| Compound | Symmetry | Theory | Result |
|---|---|---|---|
| sodium fluoride | Pm-3m | r²SCAN+rVV10 | conventional cell volume 21.44 Å³; number of atoms in the cell 2 |
| CoPt2Ni | P2/m | HSE12 | conventional cell volume 55.05 Å³; number of formula units Z 1 |
| MoIr | Cmmm | MS0 | conventional cell volume (Z = 4) 117.3 Å³ |
| MnNbI6 | Pnnm | r²SCAN+U+rVV10 | conventional cell volume (16 atoms) 587.8 Å³ |
| Mg3TiPd4 | P4/mmm | r2SCAN | conventional cell volume 126.9 Å³; number of atoms in the cell 8 |
| Ti3Nb3Al2C4 | P3m1 | MACE-MPA-0 (machine-learned potential) | conventional cell volume 157.8 Å³; number of atoms in the cell 12; volume per atom 13.15 Å³ |
| InAg7O4 | C2/m | PBE | conventional cell volume (24 atoms) 463.3 Å³; volume per atom 19.31 Å³ |
| Ga2AlN2Sb | Cm | PBEsol | conventional cell volume (12 atoms) 183.8 Å³ |
| LaAlIn2O6 | R-3 | optPBE-vdW | conventional cell volume (hexagonal axes) 428.4 Å³; number of atoms in the cell 30 |
| RuCoAl2 | P2_1 | PET-OMAD-S (machine-learned potential) | conventional cell volume 102.0 Å³; number of atoms in the cell 8 |
| RbHTe | P2_1/m | HSE06 | conventional cell volume (Z = 2) 214.9 Å³ |
| CdInGa4 | I-4m2 | HISS | conventional cell volume (12 atoms) 251.4 Å³ |